DFT results

[DFT-PBEsol] Zr2CN in R3m (remark: doubtful): volume of the conventional unit cell (hexagonal axes, 12 atoms) = 185.4 Å³, volume per atom = 15.45 Å³
[HSE06+D3] CdI2-type platinum dioxide: volume of the conventional unit cell (Z = 1) = 35.18 Å³, volume per atom = 11.73 Å³
[DFT-PBEsol] CsAuHgS2 in Cmme: volume of the conventional unit cell = 564.3 Å³, number of atoms in the cell = 20
[MEAM (force field)] CoCu in Fd-3m: volume of the conventional unit cell (32 atoms) = 371.5 Å³
[DFT (r2SCAN)] MgAc2ZrO6 in C2/m: volume of the conventional unit cell (Z = 2) = 275.8 Å³, volume per atom = 13.79 Å³
[DFT-PBE] TiV3O8 in Pmmm: volume of the conventional unit cell (12 atoms) = 121.8 Å³, volume per atom = 10.15 Å³
[MS-PBEl] Ba2SrInN in P4/mmm: volume of the conventional unit cell (5 atoms) = 168.3 Å³, volume per atom = 33.67 Å³
[DFT (r2SCAN)] Nd2RhAg in P21/m: volume of the conventional unit cell (Z = 2) = 198.2 Å³
[DFT-PBE] Cu3Au-type TiZn3: volume of the conventional unit cell (4 atoms) = 60.30 Å³
[DFT (r2SCAN)] ScPt2Al in Fm-3m: volume of the conventional unit cell = 256.2 Å³, number of atoms in the cell = 16
[SevenNet-l3i5 (machine-learned potential)] NiZnAs in P4/nmm: volume of the conventional unit cell (Z = 2) = 88.58 Å³, volume per atom = 14.76 Å³
[r2SCAN+rVV10] Eu4OCl6 in P63mc: volume of the conventional unit cell = 533.9 Å³, number of atoms in the cell = 22, volume per atom = 24.27 Å³